Calculated properties

- Pt3TeSe5 [R3]: r2SCAN+D3(BJ) lowest Γ-point phonon frequency excluding acoustic modes (imaginary reported as negative) 94.40 1/cm
- Ba2PdCu2 [C2/m]: r²SCAN absorption cross section per particle volume (C_abs/V) for a small sphere immersed in water, 400 to 700 nm 22 μm²/μm³, absorption cross section per particle volume (C_abs/V) for a small sphere immersed in water, 700 to 1350 nm 8.2 μm²/μm³
- Cs2LiPaSe4 [P2/m]: r2SCAN+rVV10 shifted to the HSE06 gap index of refraction at 589 nm for light polarized 46° from the c-axis 2.35, n (E ∥ b, λ = 589 nm) 2.60, refractive index at 589 nm for light polarized at 30° to a 2.66
- PbIn6Sr2 [P-3m1, #164]: GGA-PBEsol K_0 40 GPa
- Pm-3m RbCaF3(100) on P63mc CdSe(10-10): r2SCAN+rVV10 ideal work of separation (W_sep) 0.457 J m-2, minimum interfacial distance 2.30 Å, interface dipole -1.16 eV
- Sr2P4O12·6H2O(100) slab [P-1, #2], terminated by OH2 (out of PO3H2) over Sr, O, 2 O, PO2 (out of PO3H2) and H: r²SCAN surface energy γ 0.4 J m-2
- ZnSr2P2 [Cmc21, #36]: r2SCAN+rVV10 shifted to the HSE06 gap calculated absorption onset relative to the band gap 0.28 eV, direct absorption onset at α = 10 μm⁻¹ 2.61 eV, coefficient of direct absorption for 589 nm light 4.1 per μm, limiting efficiency of a 0.5-micrometre-thick solar cell based on the direct absorption spectrum 22.3 %
- GeSe2O6 [Pa-3, #205], N incorporated on the O sublattice: r2SCAN with HSE06 band edges PL band width W(300 K) for hole capture by the -1 state 0.64 eV
- Ir5FeMg2B2(100) slab [P4/mbm, #127], terminated by B over Ir and, on the other side, terminated by Mg over Ir: r²SCAN γ_avg 2.38 J m-2, mean tensile surface stress averaged over in-plane directions 1.3 N/m
- C10H12CuN6S2 [P21/c, #14]: r2SCAN+rVV10 hole effective mass along the a axis 0.75 mₑ
- RaNiCm2O5 [Immm, #71]: r2SCAN+U separation of the two highest valence bands in the VBM spin channel 0.02 eV
- 4H-carborundum, +1.6% [11-20] uniaxial strain: GGA-PBEsol energy difference ΔE with respect to the unstrained lattice 3.674 meV per atom, longitudinal stress in uniaxial tension (+) or compression (−) 7.194 GPa
- KAu3In4 [P4/mmm]: r²SCAN spectral reflectance R(λ) at 450 nm 66 %, spectral reflectance R(λ) at 550 nm 76 %, spectral reflectance R(λ) at 633 nm 78 %, spectral reflectance R(λ) at 650 nm 78 %
- Zn4Pd5Ta [P4/mmm, #123]: r2SCAN-L volume 15 Å³/atom
- SnAlPt [F-43m, #216]: r²SCAN density of states at the Fermi level 0.33 per eV per atom
- Tb5Si3C [P63/mcm, #193]: r²SCAN unscreened intraband plasma energy 1.90 eV, minimum unscreened plasma energy over polarizations 1.15 eV, energy of the lowest plasmon mode 14.81 eV, solar absorptivity of the opaque material 53 %, light transmittance τ_v of a 10 nm layer 28 %, bandwidth of hyperbolic dispersion 0.00 eV